DFT results

BiSbTeSe2 in #160 by r²SCAN+rVV10 => exfoliation energy 20.5 meV/Å², depth of a free layer's highest filled level below the vacuum's 5.609 eV, net moment of a free layer 0 μB per nm², theoretical excess of a free layer's least direct gap over its band gap 0.28 eV, theoretical excess of a free layer's band gap over the crystal's 0.47 eV
VTeS in #166 by r²SCAN+rVV10 => exfoliation energy 21.4 meV/Å², exfoliation energy 74 meV/atom, layer states at Fermi level 0.29 per eV per atom, layer band overlap 0.68 eV, layer step in vacuum level 0.84 eV
MoF4 in #1 by r²SCAN+U+rVV10 => exfoliation energy 16.5 meV/Å², exfoliation energy 42 meV/atom, layer step in vacuum level 0.95 eV, layer thickness between outermost nuclei 2.64 Å, layer spacing in the crystal 4.80 Å
1T-MoS2 by r²SCAN+rVV10 => exfoliation energy 26.0 meV/Å², exfoliation energy without the dispersion term 5.35 meV/Å²
Ti2PdBi in #164 by r²SCAN+rVV10 => exfoliation energy 26.7 meV/Å², exfoliation energy 58 meV/atom, exfoliation energy from a better stacking 27.0 meV/Å², layer states at Fermi level 0.36 per eV per atom, layer work function 4.50 eV
CrCl2F in #71 by r²SCAN+U+rVV10 => exfoliation energy 13.9 meV/Å², exfoliation energy 45 meV/atom, layer ionisation energy 7.62 eV, layer electron affinity 5.05 eV
Ba6SnO2 in #12 by r²SCAN+rVV10 => exfoliation energy 30.2 meV/Å², exfoliation energy 143 meV/atom, exfoliation energy from a better stacking 35.9 meV/Å², layer states at Fermi level 0.30 per eV per atom, layer work function 2.69 eV
C4H5LiO2 in #15 by r²SCAN+rVV10 => exfoliation energy 10.4 meV/Å², exfoliation energy 9 meV/atom, layer ionisation energy 5.78 eV, layer electron affinity 1.53 eV
ScTe5 in #8 by r²SCAN+rVV10 => exfoliation energy 26.7 meV/Å², exfoliation energy 95 meV/atom, layer states at Fermi level 0.22 per eV per atom, layer step in vacuum level 0.92 eV, layer thickness between outermost nuclei 5.58 Å